First-principles data

Nd$_{2}$(XeF$_{2}$)$_{5}$(AsF$_{6}$)$_{6}$ (#12); r2SCAN+rVV10 shifted to the HSE06 gap; n$_{b}$(589 nm) 1.43; refractive index at 52° from [001] at a wavelength of 589 nm 1.49; real part of the refractive index at 589 nm with the electric field 38° off the a axis 1.61
BaZr(BO$_{3}$)$_{2}$ (#167); r2SCAN shifted to the HSE06 gap; n(E ⊥ c) at 589 nm 1.82; RI at 589 nm (along c) 1.74
C$_{16}$H$_{14}$Cl$_{2}$N$_{4}$OZn (#2); r2SCAN+rVV10 shifted to the HSE06 gap; refractive index at 589 nm for light polarized at 22° to b 1.74; refractive index at 10° from [001] at a wavelength of 589 nm 1.78; real part of the refractive index at 589 nm with the electric field 39° off the a axis 1.82
TlAcUO$_{6}$ (#163); r2SCAN shifted to the HSE06 gap; n(E ⊥ c) at 589 nm 2.14; RI at 589 nm (along c) 2.05